First-principles data

Pt5NiZn4 [P4/mmm] by PET-OMat-S (machine-learned potential) => shear modulus (VRH average) 61.00 GPa, Young's modulus (Voigt–Reuss–Hill average) 164.2 GPa, elastic modulus C11 277.4 GPa, elastic modulus C12 109.1 GPa, elastic modulus C13 156.6 GPa, elastic modulus C33 206.0 GPa
amorphous Mg60Ni21Al19 by r2SCAN meta-GGA (remark: a learned potential made the glass) => density ρ 2.94 g/cm3
ordered Sr0.5Ca0.5In2SbAs [#11], (001)-oriented surface by r²SCAN+rVV10 => surface energy 0.79 J/m^2
KCuSc2O4 [P-3m1], temperature: 300 by Boltzmann equation in PET-MAD, on a structure that the potential relaxed and DFT didn't => relative coherence contribution to the lattice thermal conductivity at 300 K (BTE, machine-learned potential) 2.68 %, four-phonon scattering fraction for heat-carrying phonons at 300 K (BTE, MLIP) 5.0 %, Λ at κ_cum/κL = 0.5 (MLP-based phonon BTE, 300 K) 28.2 nm, κL along a at 300 K (MLIP, BTE) 12.16 W m-1 K-1, phononic thermal conductivity κph parallel to the crystallographic b axis at 300 K from the BTE with a machine learning potential (MLP) 12.16 W m-1 K-1, lattice contribution to the c-axis thermal conductivity at 300 K from Boltzmann transport theory with a machine learning potential (MLP) 7.11 W m-1 K-1